Task: estimate the r2SCAN+U result for MnHgF$_6$ [R$\bar{3}$].
Answer: Mn atomic magnetic moment μ(Mn) 2.51 Bohr magnetons

Q: What does r2SCAN meta-GGA give for Mn$_2$Zr [R$\bar{3}$m]?
A: The Zr atomic magnetic moment μ(Zr) is -0.63 Bohr magnetons.

Q: What does r2SCAN+rVV10 give for EuGe$_2$I$_6$ [C2/m]?
A: The Eu atomic magnetic moment μ(Eu) is 6.91 Bohr magnetons.

Q: What does r2SCAN meta-GGA give for HfFe5P3 [P21/m]?
A: The Hf atomic magnetic moment μ(Hf) is 0.05 Bohr magnetons.

Task: estimate the r2SCAN+U result for TlMnAlF6 [P312].
Answer: Mn atomic magnetic moment μ(Mn) 4.28 Bohr magnetons

Task: estimate the r2SCAN meta-GGA result for Ag$_2$Pt$_5$Mn [I4/mmm].
Answer: Mn atomic magnetic moment μ(Mn) 4.09 Bohr magnetons

Task: estimate the r2SCAN+U+rVV10 result for IrCrCl$_6$ [C2].
Answer: Cr atomic magnetic moment μ(Cr) 2.75 Bohr magnetons

Q: What does r2SCAN+rVV10 give for NpSe2I12 [R-3m]?
A: The Np atomic magnetic moment μ(Np) is 3.17 Bohr magnetons.

Task: estimate the r2SCAN meta-GGA result for CaNiPt2 [R-3m].
Answer: Pt atomic magnetic moment μ(Pt) 0.03 Bohr magnetons

Q: What does r2SCAN+rVV10 give for VFeSe$_2$ [P$\bar{4}$m2]?
A: The Fe atomic magnetic moment μ(Fe) is 2.83 Bohr magnetons, the V atomic magnetic moment μ(V) is -1.61 Bohr magnetons and the Se atomic magnetic moment μ(Se) is 0.06 Bohr magnetons.

Task: estimate the r2SCAN meta-GGA result for bcc iron.
Answer: Fe atomic magnetic moment μ(Fe) 2.81 Bohr magnetons
Measurements on it find an ordered moment of 2.2 μB (bcc, for Fe, 0 K, neutron diffraction).

Q: What does r2SCAN meta-GGA give for OsScCaO$_6$ [P$\bar{3}$1c]?
A: The Os atomic magnetic moment μ(Os) is 0.47 Bohr magnetons.

Task: estimate the r2SCAN+U result for Mn6TaO12 [R-3].
Answer: Ta atomic magnetic moment μ(Ta) 0.04 Bohr magnetons

Q: What does r2SCAN meta-GGA give for Pt$_4$Ni$_3$Ti [I4/mmm]?
A: The Ti atomic magnetic moment μ(Ti) is -0.10 Bohr magnetons and the Pt atomic magnetic moment μ(Pt) is 0.19 Bohr magnetons.

Task: estimate the r2SCAN meta-GGA result for MnLi$_2$NaH$_6$ [R3].
Answer: Mn atomic magnetic moment μ(Mn) 1.50 Bohr magnetons

Q: What does r2SCAN meta-GGA give for ReAgCl$_6$ [R$\bar{3}$]?
A: The Ag atomic magnetic moment μ(Ag) is -0.03 Bohr magnetons and the Re atomic magnetic moment μ(Re) is 1.28 Bohr magnetons.